First-principles data

compound; space group; case; functional; remark; result
orthorhombic Sc₃Sb₂Se; Immm; -; DFT-r2SCAN; -; "unscreened free-carrier plasma energy ħω_p 3.71 eV; minimum Drude plasma frequency over polarization directions 3.55 eV; lowest plasmon energy 16.78 eV; fraction of incident sunlight absorbed by an opaque specimen 59 %; T_vis of a 10 nm film 35 %; hyperbolic bandwidth 0.00 eV"
GaNb4Se9; P3m1; -; r2SCAN+rVV10; -; E_exf 12.1 meV/Å^2
rhombohedral YCo₂Ni; R3̄m; -; DFT-r2SCAN; -; "4d-projected local density of states at the Fermi level per eV per yttrium atom 0.24; 3d-projected local density of states at the Fermi level per eV per cobalt atom 0.53; 3d-projected local density of states at the Fermi level per eV per nickel atom 0.48"
orthorhombic Cs₄Mg₃H₁₀; Cmce; Cuᵢ defect; r2SCAN with HSE06 band edges; further charges may be stable; "(+3/+2) level relative to the valence band maximum 0.69 eV; (+3/+2) level's depth below the conduction band minimum 3.58 eV; (+2/+1) level relative to the valence band maximum 1.15 eV; (+2/+1) level's depth below the conduction band minimum 3.12 eV; (+1/0) level relative to the valence band maximum 3.14 eV; (+1/0) level's depth below the conduction band minimum 1.13 eV"
monoclinic La₂Ce₄O₁₁; P2₁/c; -; DFT-r2SCAN; -; "shear modulus of elasticity 67 GPa; elastic modulus 176 GPa"
BaZn2Si2; I4/mmm; -; DFT-r2SCAN; -; bulk modulus 68 GPa
monoclinic Tl₄GeS₄; Cc; -; r2SCAN and r2SCAN+rVV10; -; highest polar longitudinal optical phonon frequency 391 1/cm
trigonal Li₂SrCaSb₂; P3̄m1; -; r2SCAN+rVV10 shifted to the HSE06 gap; -; "index of refraction at 589 nm for light polarized perpendicular to the c-axis 3.55; real part of the refractive index for E ∥ c at 589 nm 3.62"
tetragonal Nb₅Mo₄Ir; P4/mmm; -; DFT-r2SCAN; -; mean atomic volume 16.6 Å³/atom
bilayer of MgPTe₃; -; -; r2SCAN+rVV10; -; "interfacial normal stiffness 36.4 GPa/nm; tangential stiffness 16.6 GPa/nm; interlayer distance between facing atomic planes 3.464 angstrom"
Gd3Ru4Si12; Cmce; -; DFT-r2SCAN; -; "shear modulus of elasticity 103 GPa; elastic modulus 253 GPa; ν 0.23; ρ_calc 6.58 g/cm3; incompressibility K 154 GPa; AU 0.04"
monoclinic Ta₃W₆Mo; P2₁/m; -; DFT-r2SCAN; -; "average Ta Bader charge 0.73 e; average W Bader charge -0.38 e; average Mo Bader charge 0.09 e"
orthorhombic Ca₂In; Pnma; neutral v(Ca) defect, Ca-rich chemical potential, lattice site 4c, frac. coords. [0.03, 0.25, 0.2]; DFT-r2SCAN; -; formation energy E_f 1.71 eV
HgZnSeS; Cc; -; DFT-HSE06; -; calculated direct band gap 1.224 eV
Cs3CrF6; C2/m; -; r2SCAN+U shifted to the HSE06 gap; -; "static index of refraction (electronic only) 1.51; ε_inf 2.29; n at 589 nm 1.52; long-wavelength birefringence 0.000; Δn at 589 nm 0.001; Abbe number (νd) 79"
Ibam Ba2ZnAs2(010) on Fm-3m PbS(100); -; -; r2SCAN+rVV10; -; "interfacial work of separation 0.66 J/m^2; shortest distance across the interface 2.99 angstrom; interfacial dipole energy -1.21 eV"